Computed values

## TlYSe2 (P-3m1)
hybrid DFT (HSE06) results
conventional cell volume (4 atoms): 118.6 Å³